At the DFT-r2SCAN level, TiRuPt (space group Amm2) shows a distance to the convex hull of 74 meV atom⁻¹, a cohesive energy of 6.27 eV/atom, an electronic density of states at the Fermi level N(EF) of 0.71 per eV per atom, a bare electronic specific heat coefficient γ of 5.01 mJ/(mol K²), a volumetric mass density of 12.99 g/cc and a ΔEf with SOC of -0.717 eV/atom.
According to r2SCAN+rVV10, MnTi4S8 (space group P-3m1) has a distance to the convex hull of 73 meV atom⁻¹, a cohesive energy of 5.13 eV/atom, an electronic density of states at the Fermi level N(EF) of 0.26 per eV per atom, a bare electronic specific heat coefficient γ of 8.1 mJ/(mol K²) and a volumetric mass density of 3.51 g/cc.
According to r2SCAN+rVV10, Ba3La2YTe6 (space group C2/m) has a distance to the convex hull of 31 meV atom⁻¹, a cohesive energy of 4.78 eV/atom, an electronic density of states at the Fermi level N(EF) of 0.50 per eV per atom, a bare electronic specific heat coefficient γ of 14.2 mJ/(mol K²), a volumetric mass density of 5.82 g/cc and a ΔEf with SOC of -1.896 eV/atom.
According to DFT-r2SCAN, YSn4 (space group Imma) has a distance to the convex hull of 109 meV atom⁻¹, a cohesive energy of 3.71 eV/atom, an electronic density of states at the Fermi level N(EF) of 0.41 per eV per atom, a bare electronic specific heat coefficient γ of 4.80 mJ/(mol K²), a volumetric mass density of 7.01 g/cc and a ΔEf with SOC of -0.273 eV/atom.